First-principles data

Task: estimate the r2SCAN+U result for Pb3Mn3(TeO6)(PO4)2 (P321).
Answer: mean Bader effective charge QB of Pb 1.48 e, mean Bader effective charge QB of Mn 1.54 e, mean Bader effective charge QB of P 3.85 e, mean Bader effective charge QB of Te 3.43 e and mean Bader effective charge QB of O -1.44 e

Task: estimate the r²SCAN result for O₂RhSr (Cmcm).
Answer: mean Bader effective charge QB of Sr 1.61 e, mean Bader effective charge QB of Rh 0.68 e and mean Bader effective charge QB of O -1.15 e

Q: What does r²SCAN give for Rh₅ScSi₂Y₂ (P4/mbm)?
A: The mean Bader effective charge QB of Y is 1.74 e, the mean Bader effective charge QB of Sc is 1.60 e, the mean Bader effective charge QB of Rh is -1.25 e and the mean Bader effective charge QB of Si is 0.58 e.

Task: estimate the r²SCAN result for Ag6In3Ga2 (P-1).
Answer: mean Bader effective charge QB of Ag -0.24 e, mean Bader effective charge QB of In 0.33 e and mean Bader effective charge QB of Ga 0.22 e